Computed values

r2SCAN+rVV10 gives Br3ClTl [P1] an energy above the ground-state hull of 75 meV atom⁻¹, a cohesive energy of 2.11 eV per atom, a mass density of 4.65 g/cm^3 and a ΔEf with SOC of -0.473 eV per atom. r2SCAN+rVV10 gives Bi2ClS4Sb [C2/m] a hole effective mass at 14° from the c axis of 0.23 m0, a mh* (∥ b) of 0.28 m0 and a mh at 14° to the (100) plane normal of 0.39 m0. r²SCAN gives α-P4Ru [P21/c] (temp. 600 K) a frequency below which phonons contribute 50% of κL of 101 cm-1 and a frequency below which phonons contribute 90% of κL of 214 cm-1. r²SCAN gives Ag9Au6KRb2 [Cmmm] a magnetic moment of 0.00 μB/atom. r²SCAN gives Ga6LaY [P-6m2] an electron occupation of the 4s subshell per gallium atom of 1.1, a band center ε_4s − EF of occupied Ga states of -5.99 eV, an electron occupation of the 4p subshell per gallium atom of 2.0 and a band center ε_4p − EF of occupied Ga states of -3.31 eV. Experimentally, MnTiF6(H2O)6 (R-3m) has a density of 2.07 g/cm³ (pycnometry). r2SCAN+U+rVV10 gives MnTiF6·6H2O [R-3] an energy above the ground-state hull of 0.0 meV atom⁻¹ and a mass density of 2.08 g/cm^3. r²SCAN predicts that Pa2GeS [P4/mmm] has a volume of 23.0 Å^3/atom. r2SCAN+U+rVV10 gives Cl8Fe2NaRb3 [C2/m] an electron occupation of the 4p subshell per rubidium atom of 6.0, a mean energy of the filled rubidium 4p states measured from the valence band edge of -10.01 eV, an electron occupation of the 3d subshell per iron atom of 6.2, a mean energy of the filled iron 3d states measured from the valence band edge of -3.60 eV, an electron occupation of the 3p subshell per chlorine atom of 5.7 and a mean energy of the filled chlorine 3p states measured from the valence band edge of -2.57 eV. r²SCAN gives Au3IrSn4Sr2 [P-4m2] a Drude plasma frequency of 4.78 eV, an RMS Fermi velocity of 6.71 ×10⁵ m/s, a product of electrical resistivity ρ and carrier mean free path λ of 15.4 ×10⁻¹⁶ Ω m², a min. plasma freq. of 2.92 eV, a max. plasma freq. of 5.47 eV and a figure of merit ρλ along the optimal transport axis of 11.5 ×10⁻¹⁶ Ω m². r²SCAN gives Al2Ba2Mg [C2/m] a Ba 5d projected DOS at the Fermi level (states/eV per Ba atom) of 0.76 and an Al 3p projected DOS at the Fermi level (states/eV per Al atom) of 0.76. r²SCAN gives Ir2NiZn3Zr3 [P-62m] an absolute value of eQV_zz/h at the nickel nucleus of 5.19 MHz, a maximum nickel nuclear quadrupole resonance (NQR) frequency of 2.60 MHz, an electric field gradient (EFG) Vzz at zinc nuclei of 0.93 ×10²¹ V/m², an EFG asymmetry parameter η at the Zn site of 0.09, an absolute value of eQV_zz/h at the zinc nucleus of 2.75 MHz and a maximum zinc nuclear quadrupole resonance (NQR) frequency of 0.822 MHz. HSE predicts that the As-C pair (As_B–C_As) in cubic AsB [F-43m] (remark: As_B–C_As(0) can rearrange into a lower defect; As_B–C_As can rearrange into a lower defect) has a transition level ε(0/-1) measured from the VBM of 1.61 eV and a transition level ε(0/-1) measured down from the CBM of 0.22 eV.